monoclinic Sr<sub>4</sub>PdGa (C2/c) / r2SCAN meta-GGA / mean net atomic charge of Sr from Bader analysis 1.12 e / mean net atomic charge of Pd from Bader analysis -1.93 e / mean net atomic charge of Ga from Bader analysis -2.55 e
NbRhSi (F-43m), on the lattice of NbRhGe / r2SCAN meta-GGA / computed electronic band gap 0.7 eV
Rb3VO(CO3)(O2)2 (Cm), (010) surface, ending in Rb over O, from the bulk band edges / HSE06 hybrid DFT / surface ionization energy 5.0 eV
orthorhombic Sr<sub>2</sub>BiF<sub>8</sub> (Immm) / r2SCAN meta-GGA / cell volume per atom 14 Å^3/atom
tetragonal Cs<sub>4</sub>TaSb<sub>3</sub>N<sub>8</sub> (P-4) / B3LYP / computed direct gap E<sub>g</sub>,dir 3.088 eV
Ag (Fm-3m), -1.5% biaxial strain in the (111) plane / DFT (PBEsol) / average DOS within approximately ±0.2 eV of the Fermi level 0.259 states/eV per atom / mean Fermi velocity ⟨v<sub>F</sub>⟩ 14.29 10⁵ m/s
tetragonal Sr<sub>2</sub>RhCu<sub>3</sub>Ga<sub>4</sub> (P-4m2) / r2SCAN meta-GGA / Ga 4p orbital occupancy per atom 2.5 / barycentre of the filled part of the Ga 4p band referenced to the Fermi energy -2.52 eV
rhombohedral SrMgCuGa (R3m) / MACE-MPA-0 (machine-learned potential) (remark: without LO-TO splitting) / highest phonon wavenumber at q = 0 (without LO–TO splitting) 215 cm⁻¹
rhombohedral Lu<sub>6</sub>MoO<sub>12</sub>, ε_[0001] = -3%, uniaxial / r2SCAN meta-GGA / computed direct gap E<sub>g</sub>,dir 2.239 eV
Au2HfAl (Fm-3m), (111) surface / r2SCAN meta-GGA / work function φ 4.6 eV
monoclinic palladium disulfide (PdS<sub>2</sub>) (C2/m) / r²SCAN + SOC (remark: The undoped crystal's own electrons and holes change the coefficient by 10 μV/K or more up to 10¹⁹ per cm³ at 300 K, up to 10²⁰ at 600 K and up to 10²⁰ at 900 K, and the second set's often at heavier doping and lower temperature too. Those values, of which some even have their sign reversed, hang on the gap, and on giving electrons and holes the same relaxation time. r2SCAN usually makes a gap too narrow. HSE06 gives these bands a gap of 0.84 eV) / Seebeck coeff. (intrinsic, 3rd most conductive direction, 300 K) 194 μV/K / Seebeck coeff. (intrinsic, 3rd most conductive direction, 600 K) 201 μV/K / Seebeck coeff. (intrinsic, 3rd most conductive direction, 900 K) 185 μV/K
orthorhombic WRhPt<sub>4</sub> (Pmmm) / r2SCAN meta-GGA / mean net atomic charge of W from Bader analysis 1.23 e / mean net atomic charge of Rh from Bader analysis 0.23 e / mean net atomic charge of Pt from Bader analysis -0.37 e
orthorhombic SrMgCuGa<sub>2</sub> (Imm2) / r2SCAN meta-GGA / unscreened free-electron (Drude) plasma energy 5.19 eV / lowest of the three principal unscreened plasma energies 4.68 eV / energy of the lowest plasmon mode 12.20 eV / localized surface plasmon resonance quality factor −ε<sub>1</sub>/ε<sub>2</sub> at 633 nm 0.05 / solar absorptance α<sub>s</sub> (opaque) 38 % / T<sub>vis</sub> of a 10 nm film 22 %
monoclinic Zr<sub>2</sub>RuGe<sub>2</sub> (C2/m) / r2SCAN meta-GGA / interband imaginary permittivity ε″ at 3 eV 15 / interband imaginary permittivity ε″ at 5 eV 11
monoclinic Tl<sub>2</sub>ThAs<sub>2</sub>O<sub>6</sub> (C2/m) / r²SCAN+rVV10 / O 2p orbital occupancy per atom 4.8 / O 2p-band center vs. VBM (occupied states) -3.16 eV
Ba4MgPu3O12 (C2/m) / r²SCAN+U / net magnetic moment μ 0.2 μ_B/atom